Computed values

CaLaSeTe (space group No. 160) was studied in r2SCAN+rVV10, where its electron occupation of the 5d subshell per lanthanum atom equals 2.2, its electron occupation of the 4f subshell per lanthanum atom equals 0.2, its normalized first moment of the occupied La 4f projected density of states about E_F equals -2.62 eV, its electron occupation of the 5s subshell per tellurium atom equals 1.7, its normalized first moment of the occupied Te 5s projected density of states about E_F equals -12.12 eV and its electron occupation of the 5p subshell per tellurium atom equals 4.8. Within r²SCAN, MgPt2RhY3Zn2 (space group No. 38) is found to have an electron occupation of the 3d subshell per zinc atom of 10 and a normalized first moment of the occupied Zn 3d projected density of states about E_F of -7.24 eV. Ag4In4La3 (space group No. 71) was studied in r²SCAN, where its electron occupation of the 5s subshell per indium atom equals 1.2, its normalized first moment of the occupied In 5s projected density of states about E_F equals -5.71 eV, its electron occupation of the 5p subshell per indium atom equals 2.3 and its normalized first moment of the occupied In 5p projected density of states about E_F equals -2.43 eV. Within r²SCAN, B3GdLi6O9 (space group No. 14) is found to have an electron occupation of the 5d subshell per gadolinium atom of 1.2, a barycentre of the filled part of the Gd 5d band referenced to the valence band edge E_v of -3.11 eV, an electron occupation of the 4f subshell per gadolinium atom of 7.1, a barycentre of the filled part of the Gd 4f band referenced to the valence band edge E_v of -2.31 eV, an electron occupation of the 2p subshell per boron atom of 1.1 and a barycentre of the filled part of the B 2p band referenced to the valence band edge E_v of -4.25 eV. O14P4SnV2 (space group No. 1) was studied in r2SCAN+U, where its electron occupation of the 5s subshell per tin atom equals 1.9, its barycentre of the filled part of the Sn 5s band referenced to the valence band edge E_v equals -4.73 eV, its electron occupation of the 5p subshell per tin atom equals 0.8, its barycentre of the filled part of the Sn 5p band referenced to the valence band edge E_v equals -5.29 eV, its electron occupation of the 3d subshell per vanadium atom equals 3.0 and its barycentre of the filled part of the V 3d band referenced to the valence band edge E_v equals -2.40 eV. Zr2Fe5B4 (space group Fmmm) was studied in r²SCAN, where its electron occupation of the 4d subshell per zirconium atom equals 3.0, its normalized first moment of the occupied Zr 4d projected density of states about E_F equals -2.70 eV, its electron occupation of the 3d subshell per iron atom equals 6.8, its normalized first moment of the occupied Fe 3d projected density of states about E_F equals -2.70 eV, its electron occupation of the 2p subshell per boron atom equals 2.7 and its normalized first moment of the occupied B 2p projected density of states about E_F equals -3.80 eV. BiGe4Ni2Y4 (space group No. 12) was studied in r²SCAN, where its electron occupation of the 4d subshell per yttrium atom equals 2.1, its normalized first moment of the occupied Y 4d projected density of states about E_F equals -2.56 eV, its electron occupation of the 3d subshell per nickel atom equals 8.9, its normalized first moment of the occupied Ni 3d projected density of states about E_F equals -1.99 eV, its electron occupation of the 4s subshell per germanium atom equals 1.4 and its normalized first moment of the occupied Ge 4s projected density of states about E_F equals -8.92 eV. Within r²SCAN, OsSbSe (space group No. 14) is found to have an electron occupation of the 5d subshell per osmium atom of 7.1, a barycentre of the filled part of the Os 5d band referenced to the valence band edge E_v of -2.35 eV, an electron occupation of the 5s subshell per antimony atom of 1.7, a barycentre of the filled part of the Sb 5s band referenced to the valence band edge E_v of -9.28 eV, an electron occupation of the 5p subshell per antimony atom of 3.1 and a barycentre of the filled part of the Sb 5p band referenced to the valence band edge E_v of -3.23 eV. Al2O3 (space group No. 6) was studied in r²SCAN, where its electron occupation of the 3p subshell per aluminum atom equals 0.7, its barycentre of the filled part of the Al 3p band referenced to the valence band edge E_v equals -3.59 eV, its electron occupation of the 2p subshell per oxygen atom equals 5.2 and its barycentre of the filled part of the O 2p band referenced to the valence band edge E_v equals -2.60 eV. Within r²SCAN, Au6SiSnSr2 (space group No. 59) is found to have an electron occupation of the 5d subshell per gold atom of 9.7, a normalized first moment of the occupied Au 5d projected density of states about E_F of -4.86 eV, an electron occupation of the 5s subshell per tin atom of 1.6, a normalized first moment of the occupied Sn 5s projected density of states about E_F of -8.13 eV, an electron occupation of the 5p subshell per tin atom of 3.3 and a normalized first moment of the occupied Sn 5p projected density of states about E_F of -3.41 eV. Within r2SCAN+rVV10, C10H16Cl2N2O4 (space group No. 14) is found to have an electron occupation of the 2p subshell per nitrogen atom of 3.2, a barycentre of the filled part of the N 2p band referenced to the valence band edge E_v of -7.34 eV, an electron occupation of the 3p subshell per chlorine atom of 5.1 and a barycentre of the filled part of the Cl 3p band referenced to the valence band edge E_v of -3.65 eV. Within r2SCAN+rVV10, C10H10N2O7S2Zn2 (space group No. 15) is found to have an electron occupation of the 2p subshell per nitrogen atom of 3.7, a barycentre of the filled part of the N 2p band referenced to the valence band edge E_v of -5.01 eV, an electron occupation of the 1s subshell per hydrogen atom of 0.6, a barycentre of the filled part of the H 1s band referenced to the valence band edge E_v of -6.17 eV, an electron occupation of the 3d subshell per zinc atom of 9.9 and a barycentre of the filled part of the Zn 3d band referenced to the valence band edge E_v of -4.78 eV.